NdOI (P4/nmm), sheet, 1 layer / PBE+D3(BJ) / magnetic moment per atom: 1.00 μB/atom
hexagonal Ni2ThH4 (P6/mmm) / r2SCAN (remark: the magnetic order is undecided) / magnetic moment per atom: 0.09 μB/atom
cubic AlCoSi (F-43m) / r²SCAN+rVV10 / magnetic moment per atom: 0.00 μB/atom
tetragonal Pb2BaS3 (I4/mmm) / HSE06 / magnetic moment per atom: 0.00 μB/atom
NaSrP (P-62m) / r2SCAN / magnetic moment per atom: 0.00 μB/atom
hexagonal AgKS (P63/mmc) / r2SCAN / magnetic moment per atom: 0.00 μB/atom
monoclinic MgBCH (P2/c) / r2SCAN / magnetic moment per atom: 0.00 μB/atom
orthorhombic CrVP (Pnma) / r2SCAN / magnetic moment per atom: 0.00 μB/atom
KCrF3 (P3121) / PBE+U / magnetic moment per atom: 0.80 μB/atom
Cu2GaAlSe4 (I-4) / r2SCAN / magnetic moment per atom: 0.00 μB/atom
monoclinic Al2K3As3 (P21/m) / r²SCAN+rVV10 / magnetic moment per atom: 0.00 μB/atom
Bi2Si2O5 (C2) / r²SCAN+rVV10 / magnetic moment per atom: 0.00 μB/atom
orthorhombic Sn2Al2Ba3 (Immm) / r2SCAN / magnetic moment per atom: 0.00 μB/atom
BiSb3Te6 (R3m) / r²SCAN+D4 / magnetic moment per atom: 0.00 μB/atom
distorted perovskite calcium hafnium sulfide / r²SCAN+D3 / magnetic moment per atom: 0.00 μB/atom
rhombohedral Sc4Tm3S8 (R-3m) / PBE (remark: 4f moments left out) / magnetic moment per atom: 0.00 μB/atom
hexagonal ZrCaO2 (P63/mmc) / r²SCANh / magnetic moment per atom: 0.00 μB/atom
orthorhombic distrontium cuprate (Immm) / r²SCAN+rVV10 / magnetic moment per atom: 0.00 μB/atom
SrUO4 (R-3m) / r²SCAN+rVV10 / magnetic moment per atom: 0.00 μB/atom
baddeleyite-type lutetium oxyfluoride / r2SCAN / magnetic moment per atom: 0.00 μB/atom
Lu4Pt3Si (Pmn21) / r2SCAN / magnetic moment per atom: 0.00 μB/atom
monoclinic Ta6U2N9 (C2/m) / r2SCAN / magnetic moment per atom: 0.18 μB/atom
Ti2Ni9Si (R-3m) / r2SCAN / magnetic moment per atom: 0.00 μB/atom
rhombohedral Ca2C6P (R-3m) / r²SCAN+rVV10 / magnetic moment per atom: 0.00 μB/atom